Crystal & Symmetry & Theory & Result \\
\hline
Hf1 Mn2 Ti6 & C2/m, #12 & r²SCAN & ρλ along the worst axis 33.9 ×10⁻¹⁶ Ω m² \\
Ge1 N1 Sc4 Si1 & Cmcm, #63 & r²SCAN & ρλ along the worst axis 30.1 ×10⁻¹⁶ Ω m²; degree of spin polarization of the current 24 % \\
Mn3 Pd12 Te1 & P4/mmm, #123 & r²SCAN & ρλ along the worst axis 25.3 ×10⁻¹⁶ Ω m²; degree of spin polarization of the current 13 % \\
GdFeSi & P4/nmm & r²SCAN & ρλ along the worst axis 34.3 ×10⁻¹⁶ Ω m²; degree of spin polarization of the current -8 % \\
Ag2 Mg3 Rh1 & P4/mmm, #123 & r²SCAN & ρλ along the worst axis 12.7 ×10⁻¹⁶ Ω m² \\
Bi2 Mg1 Ni1 O6 & P2$_1$/c, #14 & r2SCAN+U & ρλ along the worst axis 670 ×10⁻¹⁶ Ω m² \\
As4 Ba2 Pd3 Rh1 & P-4m2, #115 & r²SCAN & ρλ along the worst axis 130 ×10⁻¹⁶ Ω m² \\
Ag2AuBi & Cmcm & r²SCAN & ρλ along the worst axis 17.0 ×10⁻¹⁶ Ω m² \\
La3AgGa2 & P4/mmm & r²SCAN & ρλ along the worst axis 30.5 ×10⁻¹⁶ Ω m² \\
B2 C1 Pu1 & R-3m, #166 & r²SCAN & ρλ along the worst axis 58.0 ×10⁻¹⁶ Ω m²; degree of spin polarization of the current -51 % \\
Al2 La8 Rh1 & Immm, #71 & r²SCAN & ρλ along the worst axis 25.1 ×10⁻¹⁶ Ω m² \\
Au5 Ba2 Ga5 & Amm2, #38 & r²SCAN & ρλ along the worst axis 39.2 ×10⁻¹⁶ Ω m² \\